r2SCAN meta-GGA gives Ag2BeGeSe4 in I-4 (absolute temperature 300 K) a frequency below which heat is carried (50%) of 31 cm-1 and a frequency below which heat is carried (90%) of 91 cm-1.

r2SCAN meta-GGA gives Ba2CuHgO4 in P4/mmm (at 300 K) a frequency below which heat is carried (50%) of 38 cm-1 and a frequency below which heat is carried (90%) of 246 cm-1.

r2SCAN meta-GGA predicts that D019 Ni3Sn (absolute temperature 600 K) has a frequency below which heat is carried (50%) of 86 cm-1 and a frequency below which heat is carried (90%) of 196 cm-1.

r2SCAN meta-GGA gives CsUO3F in P21/m (absolute temperature 300 K) a frequency below which heat is carried (50%) of 44 cm-1 and a frequency below which heat is carried (90%) of 478 cm-1.